crystal; symmetry; case; theory; remark; E_surf [J m⁻²]
Mg2MnPd6; P42/mnm; (001) surface; DFT-r2SCAN; -; 1.48
Na2ZnCl4 (sodium tetrachlorozincate); No. 62; (010) facet, outermost layer half a plane of Na, subsurface Cl; DFT-r2SCAN; -; 0.26
Ti3Al5; No. 123; (104) facet; DFT-r2SCAN; -; 1.56
PtAg; Pmmn; (010) surface, 9.4 Å film; DFT-r2SCAN; doubtful: the cells may differ in a second way, such as a distortion that only some of them made, so their differences needn't come from the stated change; 1.13
Y3AsS2; No. 164; (10-10) facet, 10.2 Å film; PET-OMAD-S (machine-learned potential); -; 1.25
Sr2CaTeO6; No. 14; (10-2) facet; DFT-r2SCAN; perhaps lowered by a distortion; 1.29
Sr3Pd2Cu; No. 164; (10-10) facet; DFT-r2SCAN; -; 0.58
RuCoSi2; No. 4; (001) facet, 9.2 Å film; DFT-PBEsol; -; 2.10
Li2UTe3; No. 12; (010) facet, 6.4 Å film; PET-OMat-S+D3(BJ) (machine-learned potential); -; 1.05
As2TeSeS; Cc; (201) surface; r2SCAN+rVV10; -; 0.24
Ti2CSb; No. 166; (11-20) facet, 9.6 Å film; HISS; doubtful: it includes the strain energy of another functional's geometry; 1.70
RuCo2Ni3Al6; No. 10; (100) facet, 6.0 Å film; DFT-HSE06; doubtful: it includes the strain energy of another functional's geometry; 1.94
CaCuO2; No. 65; (110) facet, 18.9 Å film; DFT-PBEsol; -; 1.19
Y5Ru4Ni; P4/mmm; (110) surface, 9.5 Å film; DFT-PBEsol; -; 1.67
Ca5Pd4Ag; No. 123; (101) facet, 6.9 Å film; DFT-PBEsol; -; 1.16
ScAu3; No. 59; (001) facet, 14.9 Å film; DFT-r2SCAN; -; 1.11
Ti4InN; No. 63; (010) facet, outermost layer half a plane of Ti, subsurface TiInN; DFT-r2SCAN; -; 2.11
YPd2B2C (yttrium palladium borocarbide); No. 139; (101) facet; DFT-r2SCAN; -; 1.64
Mg3CdV4F16; No. 35; (100) facet; r2SCAN+U; -; 0.70
Li4Cu2SbP; Pmn21; (101) surface; DFT-r2SCAN; -; 0.43
Sr2InSn; No. 225; (110) facet, 8.5 Å film; mBEEF; doubtful: it includes the strain energy of another functional's geometry; 0.52
ScCo2; No. 194; (10-10) facet, 4.1 Å film; SevenNet-l3i5 (machine-learned potential); -; 1.65
Cu10In7; No. 12; (110) facet; DFT-r2SCAN; -; 1.04
SrPd3Zn2; No. 191; (11-21) facet; DFT-r2SCAN; -; 1.19
BaGe7N10; No. 7; (100) facet; DFT-r2SCAN; -; 1.31
β-HgS; F-43m; (110) surface; r2SCAN+rVV10; perhaps lowered by a distortion; 0.35
Y2AsSe; No. 166; (10-17) facet; DFT-r2SCAN; -; 0.93
NbNiGe; No. 139; (001) facet, 6.4 Å film; PET-OMat-S (machine-learned potential); -; 1.87
Rb3Se2S; No. 189; (11-22) facet; r2SCAN+rVV10; may be polar; 0.36
ZrSnO4; No. 65; (100) facet; DFT-r2SCAN; -; 1.15
MnBe2; No. 194; (11-20) facet; DFT-r2SCAN; -; 2.83
CaB5O7F3; No. 36; (010) facet; DFT-r2SCAN; -; 0.37